r2SCAN predicts that Ta3GaTl2O10 [P1, No. 1] has a unit cell volume (Z = 1) of 243.7 Å³ and a volume per atom of 15.23 Å³.

PBEsol predicts that Ga5In3P5As3 [Pmm2, No. 25] has a unit cell volume (16 atoms) of 367.2 Å³.

r2SCAN predicts that AuPt3Fe2 [P4/mmm, No. 123] has a unit cell volume of 88.62 Å³, a number of atoms in the cell of 6 and a volume per atom of 14.77 Å³.

PBE gives PdNi3 [Fm-3m, No. 225] a unit cell volume of 195.8 Å³ and a number of formula units Z of 4.

r2SCAN+rVV10 predicts that Cs2TiTe2Se [P-1] has a unit cell volume (12 atoms) of 518.3 Å³.

MACE-MPA-0+D3(BJ) (machine-learned potential) gives LaLiO2 [R-3m, No. 166] a unit cell volume (hexagonal axes) of 167.9 Å³ and a number of atoms in the cell of 12.

r2SCAN gives GaPt2S3 [Cm, No. 8] a unit cell volume (24 atoms) of 462.3 Å³ and a volume per atom of 19.26 Å³.

HSE06 predicts that Ni3AuIn4 [Im-3m] has a unit cell volume of 262.4 Å³, a number of atoms in the cell of 16 and a volume per atom of 16.40 Å³.

r2SCAN gives Ta5W3 [P4/mmm] a unit cell volume (8 atoms) of 136.9 Å³ and a volume per atom of 17.11 Å³.

r2SCAN predicts that double perovskite WMnBa2O6 [Fm-3m, No. 225] (remark: not the ground state) has a unit cell volume (40 atoms) of 554.1 Å³.

PBEsol+D3(BJ) predicts that ordered ZnSe0.5Te0.5 [P-4m2, No. 115] has a unit cell volume (4 atoms) of 96.67 Å³ and a volume per atom of 24.17 Å³.

r2SCAN predicts that KSbO3 [R-3] has a unit cell volume (hexagonal axes, 30 atoms) of 462.6 Å³.